Calculated properties

We ran r2SCAN on ZrFe$_{2}$BC (No. 63) and found that its states at the Fermi level per eV per atom of its element (Zr 4d) is 0.44, its states at the Fermi level per eV per atom of its element (Fe 3d) is 0.50, its states at the Fermi level per eV per atom of its element (B 2p) is 0.15 and its states at the Fermi level per eV per atom of its element (C 2p) is 0.12. When LaAu$_{4}$Al$_{4}$ (No. 137) is calculated with r2SCAN, the states at the Fermi level per eV per atom of its element (La 5d) is 0.86, the states at the Fermi level per eV per atom of its element (La 4f) is 0.11, the states at the Fermi level per eV per atom of its element (Au 5d) is 0.083 and the states at the Fermi level per eV per atom of its element (Al 3p) is 0.36. We ran r2SCAN on CoCu3Ga6 (P3m1) and found that its states at the Fermi level per eV per atom of its element (Co 3d) is 0.52, its states at the Fermi level per eV per atom of its element (Cu 3d) is 0.073, its states at the Fermi level per eV per atom of its element (Ga 4s) is 0.062 and its states at the Fermi level per eV per atom of its element (Ga 4p) is 0.16. When SrCu2In3 (P6/mmm) is calculated with r2SCAN, the states at the Fermi level per eV per atom of its element (Sr 4d) is 0.36, the states at the Fermi level per eV per atom of its element (Cu 3d) is 0.079, the states at the Fermi level per eV per atom of its element (In 5s) is 0.058 and the states at the Fermi level per eV per atom of its element (In 5p) is 0.32. When CaZrRh (P4/nmm) is calculated with r2SCAN, the states at the Fermi level per eV per atom of its element (Ca 3d) is 0.57, the states at the Fermi level per eV per atom of its element (Zr 4d) is 1.52 and the states at the Fermi level per eV per atom of its element (Rh 4d) is 0.39. When Er$_{3}$Ni$_{6}$Al$_{2}$ (No. 229) is calculated with r2SCAN, the states at the Fermi level per eV per atom of its element (Er 5d) is 0.58, the states at the Fermi level per eV per atom of its element (Ni 3d) is 0.33 and the states at the Fermi level per eV per atom of its element (Al 3p) is 0.49. When Y$_{2}$Pd$_{8}$As (No. 123) is calculated with r2SCAN, the states at the Fermi level per eV per atom of its element (Y 4d) is 0.14, the states at the Fermi level per eV per atom of its element (Pd 4d) is 0.11, the states at the Fermi level per eV per atom of its element (As 4s) is 0.015 and the states at the Fermi level per eV per atom of its element (As 4p) is 0.44. We ran r2SCAN on Sr$_{2}$Ir$_{7}$In$_{12}$ (No. 174) and found that its states at the Fermi level per eV per atom of its element (Sr 4d) is 0.33, its states at the Fermi level per eV per atom of its element (Ir 5d) is 0.61, its states at the Fermi level per eV per atom of its element (In 5s) is 0.070 and its states at the Fermi level per eV per atom of its element (In 5p) is 0.35. When Li$_{4}$RhIrGa$_{2}$ (No. 115) is calculated with r2SCAN, the states at the Fermi level per eV per atom of its element (Rh 4d) is 0.47, the states at the Fermi level per eV per atom of its element (Ir 5d) is 0.42, the states at the Fermi level per eV per atom of its element (Ga 4s) is 0.052 and the states at the Fermi level per eV per atom of its element (Ga 4p) is 0.45. When Sc3AgGa12 (P4/mmm) is calculated with r2SCAN, the states at the Fermi level per eV per atom of its element (Sc 3d) is 0.53, the states at the Fermi level per eV per atom of its element (Ag 4d) is 0.061, the states at the Fermi level per eV per atom of its element (Ga 4s) is 0.11 and the states at the Fermi level per eV per atom of its element (Ga 4p) is 0.21. We ran r2SCAN on Zr$_{5}$S$_{8}$ (No. 166) and found that its states at the Fermi level per eV per atom of its element (Zr 4d) is 0.72 and its states at the Fermi level per eV per atom of its element (S 3p) is 0.098. We ran r2SCAN on La$_{2}$Rh$_{4}$GeAs$_{3}$ (No. 115) and found that its states at the Fermi level per eV per atom of its element (La 5d) is 0.66, its states at the Fermi level per eV per atom of its element (La 4f) is 0.095, its states at the Fermi level per eV per atom of its element (Rh 4d) is 0.62, its states at the Fermi level per eV per atom of its element (Ge 4s) is 0.076, its states at the Fermi level per eV per atom of its element (Ge 4p) is 0.33 and its states at the Fermi level per eV per atom of its element (As 4s) is 0.035. When YNiPt (No. 74) is calculated with r2SCAN, the states at the Fermi level per eV per atom of its element (Y 4d) is 0.36, the states at the Fermi level per eV per atom of its element (Ni 3d) is 0.46 and the states at the Fermi level per eV per atom of its element (Pt 5d) is 0.17. We ran r2SCAN on Ca$_{8}$In$_{2}$Bi (No. 71) and found that its states at the Fermi level per eV per atom of its element (Ca 3d) is 0.47, its states at the Fermi level per eV per atom of its element (In 5s) is 0.019, its states at the Fermi level per eV per atom of its element (In 5p) is 0.17, its states at the Fermi level per eV per atom of its element (Bi 6s) is 0.029 and its states at the Fermi level per eV per atom of its element (Bi 6p) is 0.071. When KNiNpSe3 (P21/m) is calculated with r2SCAN+rVV10, the states at the Fermi level per eV per atom of its element (Ni 3d) is 0.45, the states at the Fermi level per eV per atom of its element (Np 6d) is 0.062, the states at the Fermi level per eV per atom of its element (Np 5f) is 0.69 and the states at the Fermi level per eV per atom of its element (Se 4p) is 0.11. We ran r2SCAN on MoNi2Pt5 (Pbam) and found that its states at the Fermi level per eV per atom of its element (Mo 4d) is 1.45, its states at the Fermi level per eV per atom of its element (Ni 3d) is 1.03 and its states at the Fermi level per eV per atom of its element (Pt 5d) is 0.64. When Eu$_{2}$Cu$_{5}$Al$_{5}$ (No. 47) is calculated with r2SCAN, the states at the Fermi level per eV per atom of its element (Eu 5d) is 0.53, the states at the Fermi level per eV per atom of its element (Eu 4f) is 1.38, the states at the Fermi level per eV per atom of its element (Cu 3d) is 0.099 and the states at the Fermi level per eV per atom of its element (Al 3p) is 0.39. We ran r2SCAN on La$_{4}$GeCBi (No. 63) and found that its states at the Fermi level per eV per atom of its element (Bi 6p) is 0.049. We ran r2SCAN on Pd2MnAl (P4/mmm) and found that its states at the Fermi level per eV per atom of its element (Pd 4d) is 0.15, its states at the Fermi level per eV per atom of its element (Mn 3d) is 0.16 and its states at the Fermi level per eV per atom of its element (Al 3p) is 0.30. We ran r2SCAN on Ti$_{2}$MnNiPd$_{2}$Al$_{2}$ (No. 115) and found that its states at the Fermi level per eV per atom of its element (Ti 3d) is 0.69, its states at the Fermi level per eV per atom of its element (Mn 3d) is 0.38, its states at the Fermi level per eV per atom of its element (Ni 3d) is 0.54, its states at the Fermi level per eV per atom of its element (Pd 4d) is 0.27 and its states at the Fermi level per eV per atom of its element (Al 3p) is 0.24. When SrPt4ZnSb (R-3) is calculated with r2SCAN, the states at the Fermi level per eV per atom of its element (Sr 4d) is 0.098, the states at the Fermi level per eV per atom of its element (Pt 5d) is 0.19, the states at the Fermi level per eV per atom of its element (Zn 3d) is 0.006, the states at the Fermi level per eV per atom of its element (Sb 5s) is 0.021 and the states at the Fermi level per eV per atom of its element (Sb 5p) is 0.27. When Ca3Cu3Zn (Cmcm) is calculated with r2SCAN, the states at the Fermi level per eV per atom of its element (Ca 3d) is 0.50, the states at the Fermi level per eV per atom of its element (Cu 3d) is 0.066 and the states at the Fermi level per eV per atom of its element (Zn 3d) is 0.007. We ran r2SCAN on ScTi$_{3}$Zn$_{4}$ (No. 123) and found that its states at the Fermi level per eV per atom of its element (Sc 3d) is 0.43, its states at the Fermi level per eV per atom of its element (Ti 3d) is 0.55 and its states at the Fermi level per eV per atom of its element (Zn 3d) is 0.008. We ran r2SCAN on Y$_{2}$RhIrSi$_{4}$ (No. 38) and found that its states at the Fermi level per eV per atom of its element (Y 4d) is 0.56, its states at the Fermi level per eV per atom of its element (Rh 4d) is 0.31, its states at the Fermi level per eV per atom of its element (Ir 5d) is 0.32 and its states at the Fermi level per eV per atom of its element (Si 3p) is 0.26. When SrNi (No. 166) is calculated with r2SCAN+rVV10, the states at the Fermi level per eV per atom of its element (Sr 4d) is 0.39 and the states at the Fermi level per eV per atom of its element (Ni 3d) is 0.27. We ran r2SCAN on Mg$_{8}$Sn$_{4}$Bi (No. 221) and found that its states at the Fermi level per eV per atom of its element (Sn 5s) is 0.028, its states at the Fermi level per eV per atom of its element (Sn 5p) is 0.20, its states at the Fermi level per eV per atom of its element (Bi 6s) is 0.037 and its states at the Fermi level per eV per atom of its element (Bi 6p) is 0.63. We ran r2SCAN on ScAgIn (No. 194) and found that its states at the Fermi level per eV per atom of its element (Sc 3d) is 1.13, its states at the Fermi level per eV per atom of its element (Ag 4d) is 0.080, its states at the Fermi level per eV per atom of its element (In 5s) is 0.016 and its states at the Fermi level per eV per atom of its element (In 5p) is 0.45. When Co2Te3 (R-3c) is calculated with r2SCAN, the states at the Fermi level per eV per atom of its element (Co 3d) is 0.36, the states at the Fermi level per eV per atom of its element (Te 5s) is 0.016 and the states at the Fermi level per eV per atom of its element (Te 5p) is 0.21. We ran r2SCAN on CaRuIrSi$_{2}$ (No. 119) and found that its states at the Fermi level per eV per atom of its element (Ca 3d) is 0.47, its states at the Fermi level per eV per atom of its element (Ru 4d) is 0.71, its states at the Fermi level per eV per atom of its element (Ir 5d) is 0.33 and its states at the Fermi level per eV per atom of its element (Si 3p) is 0.26. We ran r2SCAN on Ti$_{2}$ZnSn (No. 139) and found that its states at the Fermi level per eV per atom of its element (Ti 3d) is 1.18, its states at the Fermi level per eV per atom of its element (Zn 3d) is 0.018, its states at the Fermi level per eV per atom of its element (Sn 5s) is 0.004 and its states at the Fermi level per eV per atom of its element (Sn 5p) is 0.16. We ran r2SCAN on FeAs (iron monoarsenide) (No. 194) and found that its states at the Fermi level per eV per atom of its element (Fe 3d) is 0.78, its states at the Fermi level per eV per atom of its element (As 4s) is 0.033 and its states at the Fermi level per eV per atom of its element (As 4p) is 0.16. When Sc$_{3}$Ru$_{2}$Pd (No. 123) is calculated with r2SCAN, the states at the Fermi level per eV per atom of its element (Sc 3d) is 0.41, the states at the Fermi level per eV per atom of its element (Ru 4d) is 0.22 and the states at the Fermi level per eV per atom of its element (Pd 4d) is 0.073.